Computed values

Compound & Symmetry & Functional & Formation energy relative to the convex hull [meV per atom] & Cohesive energy per atom [eV atom⁻¹] & DOS at the Fermi level [per eV per atom] & Bare electronic specific heat coefficient γ [mJ/(mol K²)] & ρ [g/cm^3] & Spin-orbit-corrected formation energy per atom [eV atom⁻¹] \\
\hline
intermetallic Ca2PtZn5 & Cmcm & DFT (r2SCAN) & 61 & 2.58 & 0.43 & 8.16 & 6.53 & -0.422 \\
La2Ag3SnSe6 (lanthanum silver tin selenide) & C2/m & r²SCAN+rVV10 & 102 & 4.19 & 0.37 & 10.4 & 6.70 & -1.049 \\